DFT results

## TbPO4 in I41/amd
SCAN results
shear modulus (isotropic average): 56.4 GPa
orientation-averaged Young's modulus: 151 GPa
isotropic Poisson ratio ν: 0.335
c<sub>11</sub>: 277 GPa
c<sub>12</sub>: 29.7 GPa
c<sub>13</sub>: 105 GPa